r2SCAN meta-GGA predicts that LiCu2O3 (Pmmn) has a main component V_zz of the EFG tensor at Li of -0.19 ×10²¹ V/m², a η of the EFG at Li of 0.04, a magnitude of e²qQ/h at the Li site of 0.181 MHz, a highest-frequency Li NQR line of 0.090 MHz, a main component V_zz of the EFG tensor at Cu of -8.60 ×10²¹ V/m² and a η of the EFG at Cu of 0.16.

r2SCAN meta-GGA predicts that Ca2NiGa3 (Cm, #8) has a main component V_zz of the EFG tensor at Ni of 1.78 ×10²¹ V/m², a η of the EFG at Ni of 0.01, a magnitude of e²qQ/h at the Ni site of 6.99 MHz and a highest-frequency Ni NQR line of 3.49 MHz.

r2SCAN meta-GGA gives Sc3MnNi8 (R3m, #160) a main component V_zz of the EFG tensor at Mn of -0.29 ×10²¹ V/m², a η of the EFG at Mn of 0.00, a magnitude of e²qQ/h at the Mn site of 2.32 MHz and a highest-frequency Mn NQR line of 0.697 MHz.

r2SCAN+rVV10 gives ordered Zr0.5Ti0.5Te2 (P2/m, #10) a main component V_zz of the EFG tensor at Zr of -4.65 ×10²¹ V/m², a η of the EFG at Zr of 0.03, a magnitude of e²qQ/h at the Zr site of 19.8 MHz, a highest-frequency Zr NQR line of 5.93 MHz, a main component V_zz of the EFG tensor at Ti of -2.43 ×10²¹ V/m² and a η of the EFG at Ti of 0.00.

r2SCAN meta-GGA predicts that La8PdAu2 (C2/m) has a main component V_zz of the EFG tensor at Pd of 4.80 ×10²¹ V/m², a η of the EFG at Pd of 0.83, a magnitude of e²qQ/h at the Pd site of 76.6 MHz and a highest-frequency Pd NQR line of 20.8 MHz.

r2SCAN+U predicts that Mg30NiCoO32 (P4/mmm) has a main component V_zz of the EFG tensor at Ni of 0.106 ×10²¹ V/m², a η of the EFG at Ni of 0.00, a magnitude of e²qQ/h at the Ni site of 0.417 MHz, a highest-frequency Ni NQR line of 0.209 MHz, a main component V_zz of the EFG tensor at Co of 10.7 ×10²¹ V/m² and a η of the EFG at Co of 0.02.

r2SCAN+rVV10 predicts that Sr2ZnAs2 (P-6m2, #187) has a main component V_zz of the EFG tensor at Sr of 2.26 ×10²¹ V/m², a η of the EFG at Sr of 0.00, a magnitude of e²qQ/h at the Sr site of 16.7 MHz, a highest-frequency Sr NQR line of 2.78 MHz, a main component V_zz of the EFG tensor at Zn of 8.43 ×10²¹ V/m² and a η of the EFG at Zn of 0.00.

r2SCAN meta-GGA predicts that SrBiO2F (P2_1/m, #11) has a main component V_zz of the EFG tensor at Sr of 6.30 ×10²¹ V/m², a η of the EFG at Sr of 0.09, a magnitude of e²qQ/h at the Sr site of 46.4 MHz, a highest-frequency Sr NQR line of 7.73 MHz, a main component V_zz of the EFG tensor at Bi of -60.2 ×10²¹ V/m² and a η of the EFG at Bi of 0.50.

r2SCAN meta-GGA predicts that Ti4Ge2CO (P-3m1) has a main component V_zz of the EFG tensor at Ge of -19.8 ×10²¹ V/m², a η of the EFG at Ge of 0.00, a magnitude of e²qQ/h at the Ge site of 93.7 MHz, a highest-frequency Ge NQR line of 15.6 MHz, a main component V_zz of the EFG tensor at C of 0.21 ×10²¹ V/m² and a η of the EFG at C of 0.00.